Calculated properties

formula & symmetry & system & functional & remark & highest Γ-point phonon frequency [1/cm] \\
\hline
In3GaN2As2 & Cm & -0.5% biaxial strain in the (010) plane & PET-MAD-S 1.6+D3(BJ) (machine-learned potential) & without LO-TO splitting & 547 \\
NASICON-type CsHf2(PO4)3 & - & - & r2SCAN & without LO-TO splitting & 1227 \\